DFT results

Mg2YAg in F-43m, no. 216 by DFT (LDA) → density of states within about 0.2 eV of the Fermi level 0.642 states/eV per atom, mean Fermi velocity 4.120 10⁵ m/s
MgSn2HgTe4 in P2/m, no. 10 by TASK → density of states within about 0.2 eV of the Fermi level 0.270 states/eV per atom
Fe2Pd3Ni3 in Pm, no. 6, under biaxial strain of +0.75% in the (001) plane by TASK → density of states within about 0.2 eV of the Fermi level 0.905 states/eV per atom, spin polarisation near the Fermi level -71.86 %, largest spin moment on one atom 3.162 μB
RuAg in P3m1, no. 156 by r2SCAN-L → density of states within about 0.2 eV of the Fermi level 0.878 states/eV per atom, spin polarisation near the Fermi level -9.22 %, largest spin moment on one atom 1.071 μB